Calculated properties

We ran r2SCAN meta-GGA on Y₂OH₄ (R3̄m, No. 166) and found that its conventional cell volume (hexagonal axes, 21 atoms) is 204.7 Å³.

When CaMgAu₆ (P4/mmm, No. 123) is calculated with r2SCAN meta-GGA, the conventional cell volume is 147.8 Å³ and the number of formula units Z is 1.

We ran MACE-MPA-0 (machine-learned potential) on Sr₂NiPd (P6₃/mmc, No. 194) and found that its conventional cell volume is 247.7 Å³ and its number of formula units Z is 2.

When NaCd2InS4 (I-42m) is calculated with PET-OMAD-S (machine-learned potential), the conventional cell volume is 408.9 Å³ and the number of formula units Z is 2.

We ran PET-OMat-S (machine-learned potential) on InBAs2 (P3m1) and found that its conventional cell volume (Z = 1) is 83.93 Å³.

We ran MACE-MPA-0 (machine-learned potential) on PaC2 (I4/mmm) and found that its conventional cell volume (6 atoms) is 79.27 Å³.

We ran r2SCAN meta-GGA on KMg₂InS₄ (I4̄2m, No. 121) and found that its conventional cell volume is 403.0 Å³ and its number of formula units Z is 2.

When Ba2CuZn (R3m) is calculated with r2SCAN+D3(BJ), the conventional cell volume (hexagonal axes, 12 atoms) is 441.0 Å³.